Calculated properties

| Compound | Symmetry | System | Theory | Remark | Result |
|---|---|---|---|---|---|
| CaPtAuIn | No. 160 | - | LDA (VWN) | - | density of states N(E) averaged over approximately EF ± 0.2 eV 0.443 states/eV per atom; ⟨vF⟩ 7.576 10⁵ m/s |
| Ti4GaC2P | No. 187 | - | r2SCAN | - | incompressibility 165 GPa |
| HfSnS3 | No. 62 | - | HSE06 | - | calculated Eg (direct) 1.67 eV; calculated fundamental gap including spin–orbit effects 1.67 eV; calculated lowest direct energy gap with spin–orbit effects 1.67 eV |
| Fr2TlYbF6 | No. 225 | - | r2SCAN | - | distance to the convex hull 0.0 meV atom⁻¹; ρ_calc 6.96 g cm⁻³; ΔEf with SOC -3.197 eV/atom |
| RuCo2Ga | No. 225 | on the lattice of FeCo2Ga | PBEsol+DMFT | - | highest long-lived on-site d-electron moment in the paramagnetic (PM) phase 0.849 Bohr magnetons; max. d-shell μ_inst 1.595 Bohr magnetons; quasiparticle mass renormalisation 2.365 |
| Au4GaGe | P4/mmm | - | r2SCAN | - | (ρλ)_max (worst transport axis) 9.67 ×10⁻¹⁶ Ω m² |
| Fd-3m ZrMo2(111) on Fm-3m Mg2Sn(111) | - | - | r2SCAN+rVV10 | this method failed a lab check: work of separation | work of separation (WoS) 2.66 J m-2 |
| La3NbO7 | No. 20 | (0 0 1) surface plane, outermost layer O, subsurface O and LaNb, from the bulk band edges | r2SCAN | - | surface IP 5.97 eV |
| Tl2AlCr2Te6 | No. 12 | - | r2SCAN+rVV10 | - | Vzz(Cr) 0.73 ×10²¹ V/m²; EFG asymmetry (Cr) 0.58; magnitude of e²qQ/h at the Cr site 2.64 MHz; frequency of the uppermost Cr NQR line 1.40 MHz |
| Fe2SbS3 | No. 6 | - | r2SCAN | - | atomic volume 16.0 A^3/atom |
| Th(AsO4)Cl | C2/m | - | r2SCAN | - | heat of formation -2.54 eV/atom |
| In3Ga4P4As3 | No. 160 | -4.5% biaxial strain in the (0001) plane, other dimensions held | HSE06 | - | calculated bandgap energy 1.19 eV |
| Sc3Zn4Si2 | No. 189 | - | HSE12s | - | atomic volume 16.8 A^3/atom |
| W3MoSe8 | No. 187 | - | HSE06 + spin-orbit coupling | - | intrinsic a-axis conductivity normalised by the relaxation time τ at 600 K 3.3e-05 ×10¹⁸ per Ω m s; intrinsic a-axis conductivity normalised by the relaxation time τ at 900 K 0.0045 ×10¹⁸ per Ω m s |
| SrFeZnGa2 | P4/mmm | - | r2SCAN | - | largest spin magnetic moment in an atom-centered sphere 2.00 Bohr magnetons |
| La2Rh2In | Immm | - | r2SCAN | - | optical reflectivity R at 450 nm 48 %; optical reflectivity R at 550 nm 47 %; optical reflectivity R at 633 nm 49 %; optical reflectivity R at 650 nm 49 % |
| V4Fe5CoAl2 | No. 139 | - | PBEsol | - | incompressibility 230 GPa |
| AgPuSnCl6 | No. 163 | - | r2SCAN+U | - | magnetic moment per atom 0.56 μB per atom |
| Hf2OsZn | No. 225 | partner: sapphire(0001), face: (1 1 0) | r2SCAN | - | work of adhesion on sapphire(0001) (r2SCAN) 1.42 J m-2; r2SCAN adhesion-to-cohesion ratio on (0001) sapphire 0.39; excess energy per unit area of the interface with (0001)-oriented sapphire at the r²SCAN level 2.28 J m-2 |
| Hf2CuGe4 | Cmcm | (010) surface, ending in Ge over Hf | r2SCAN | - | direction-averaged surface stress (tensile positive) 1.3 N/m |
| Au (001)/monoclinic tungsten trioxide-structured WO3 (001) interface | - | - | r2SCAN+rVV10 | - | equilibrium interfacial distance d0 1.90 Å |
| Np4Ru7Ge6 | No. 229 | - | r2SCAN | - | atomic volume 16.9 A^3/atom |
| cadmium diphosphide | No. 98 | point defect C_P | r2SCAN with HSE06 band edges | further charges may be stable | charge-state transition level (−/+) referenced to the VBM 0.45 eV; charge-state transition level (−/+) under the CBM 0.92 eV |
| CsMgSb | P4/nmm | - | r2SCAN+rVV10 shifted to the HSE06 gap | - | RI at 589 nm (polarization ⊥ c) 3.30; refractive index nc at 589 nm 3.02 |